Simulation summary

Ca2Pd3PtSb4 (P-4m2) by r²SCAN → occupation n_4d per Pd atom 9.4, occupied Pd 4d band center relative to the Fermi level -3.48 eV, occupation n_5d per Pt atom 9.2, occupied Pt 5d band center relative to the Fermi level -3.45 eV, occupation n_5s per Sb atom 1.7, occupied Sb 5s band center relative to the Fermi level -9.78 eV
Ca2P2O7·2H2O (P-1) by r²SCAN → occupation n_1s per H atom 0.4, mean energy of the filled hydrogen 1s states measured from the valence band edge -6.60 eV, occupation n_3p per P atom 1.1, mean energy of the filled phosphorus 3p states measured from the valence band edge -4.82 eV, occupation n_2p per O atom 5.1, mean energy of the filled oxygen 2p states measured from the valence band edge -2.70 eV
Tl3La2AcS6 (C2/m) by r²SCAN+rVV10 → occupation n_6d per Ac atom 1.8, occupation n_5f per Ac atom 0.5, mean energy of the filled actinium 5f states measured from the valence band edge -3.11 eV, occupation n_3p per S atom 4.7, mean energy of the filled sulfur 3p states measured from the valence band edge -1.98 eV
LaNiCu (Pmma) by r²SCAN → occupation n_5d per La atom 2.3, occupied La 5d band center relative to the Fermi level -2.41 eV, occupation n_4f per La atom 0.2, occupied La 4f band center relative to the Fermi level -1.90 eV, occupation n_3d per Ni atom 8.9, occupied Ni 3d band center relative to the Fermi level -1.79 eV